Computed values

Formula  Symmetry  Method  Result
AlMn2Hf2  P4/mbm  DFT-r2SCAN  energy above hull 129 meV/atom; cohesive energy 4.74 eV/atom; states at Fermi level 0.63 per eV per atom; unenhanced Sommerfeld coefficient 7.35 mJ/(mol K²); density 9.42 g/cm³; formation energy with spin-orbit coupling -0.185 eV/atom
PtRhNi2W  P21/m  DFT-r2SCAN  energy above hull 68 meV/atom; cohesive energy 5.82 eV/atom; states at Fermi level 0.71 per eV per atom; unenhanced Sommerfeld coefficient 8.40 mJ/(mol K²); density 15.16 g/cm³; formation energy with spin-orbit coupling -0.130 eV/atom
GaZnAu4  Cmc21  DFT-r2SCAN  energy above hull 34 meV/atom; cohesive energy 3.14 eV/atom; states at Fermi level 0.24 per eV per atom; unenhanced Sommerfeld coefficient 3.42 mJ/(mol K²); density 14.65 g/cm³; formation energy with spin-orbit coupling -0.143 eV/atom
Zn2Mg4Ba  Cmmm  DFT-r2SCAN  energy above hull 22 meV/atom; cohesive energy 1.81 eV/atom; states at Fermi level 0.58 per eV per atom; unenhanced Sommerfeld coefficient 9.52 mJ/(mol K²); density 3.46 g/cm³
Zn2Mg3Sr  P6/mmm  DFT-r2SCAN  energy above hull 0.0 meV/atom; cohesive energy 1.80 eV/atom; states at Fermi level 0.44 per eV per atom; unenhanced Sommerfeld coefficient 6.24 mJ/(mol K²); density 3.42 g/cm³
Ti6CoN3  P21/m  DFT-r2SCAN  energy above hull 91 meV/atom; cohesive energy 5.99 eV/atom; states at Fermi level 0.49 per eV per atom; unenhanced Sommerfeld coefficient 11.6 mJ/(mol K²); density 5.39 g/cm³
Al4Ga2AuLa  P4/mmm  DFT-r2SCAN  energy above hull 0.0 meV/atom; cohesive energy 3.97 eV/atom; states at Fermi level 0.21 per eV per atom; unenhanced Sommerfeld coefficient 4.00 mJ/(mol K²); density 6.24 g/cm³; formation energy with spin-orbit coupling -0.560 eV/atom
In2Pd3Mg3  Immm  DFT-r2SCAN  energy above hull 42 meV/atom; cohesive energy 3.33 eV/atom; states at Fermi level 0.32 per eV per atom; unenhanced Sommerfeld coefficient 6.00 mJ/(mol K²); density 6.94 g/cm³
MgIrCuAl  F-43m  DFT-r2SCAN  energy above hull 94 meV/atom; cohesive energy 4.57 eV/atom; states at Fermi level 0.33 per eV per atom; unenhanced Sommerfeld coefficient 3.08 mJ/(mol K²); density 9.17 g/cm³; formation energy with spin-orbit coupling -0.475 eV/atom
Sn6Au2Pt  P-31m  DFT-r2SCAN  energy above hull 56 meV/atom; cohesive energy 3.72 eV/atom; states at Fermi level 0.39 per eV per atom; unenhanced Sommerfeld coefficient 8.19 mJ/(mol K²); density 9.51 g/cm³; formation energy with spin-orbit coupling -0.162 eV/atom
Mg6InGa3  P21/m  DFT-r2SCAN  energy above hull 47 meV/atom; cohesive energy 2.23 eV/atom; states at Fermi level 0.36 per eV per atom; unenhanced Sommerfeld coefficient 8.4 mJ/(mol K²); density 3.89 g/cm³
AlRuY  Pnma  DFT-r2SCAN  energy above hull 9 meV/atom; cohesive energy 5.26 eV/atom; states at Fermi level 0.64 per eV per atom; unenhanced Sommerfeld coefficient 4.50 mJ/(mol K²); density 6.35 g/cm³
La3Rh6Sb2  Im-3m  DFT-r2SCAN  energy above hull 24 meV/atom; cohesive energy 5.31 eV/atom; states at Fermi level 0.50 per eV per atom; unenhanced Sommerfeld coefficient 13.0 mJ/(mol K²); density 9.54 g/cm³; formation energy with spin-orbit coupling -0.804 eV/atom
ordered Zr0.5Ti0.5Co2  F-43m  DFT-r2SCAN  energy above hull 63 meV/atom; cohesive energy 5.10 eV/atom; states at Fermi level 0.62 per eV per atom; unenhanced Sommerfeld coefficient 4.38 mJ/(mol K²); density 7.83 g/cm³
SbAs2  C2/m  r2SCAN+rVV10  energy above hull 91 meV/atom; cohesive energy 2.89 eV/atom; states at Fermi level 0.13 per eV per atom; unenhanced Sommerfeld coefficient 0.93 mJ/(mol K²); density 5.51 g/cm³; formation energy with spin-orbit coupling 0.083 eV/atom
AgPt2Ca4  R-3m  DFT-r2SCAN  energy above hull 21 meV/atom; cohesive energy 3.94 eV/atom; states at Fermi level 0.37 per eV per atom; unenhanced Sommerfeld coefficient 6.16 mJ/(mol K²); density 6.31 g/cm³; formation energy with spin-orbit coupling -0.687 eV/atom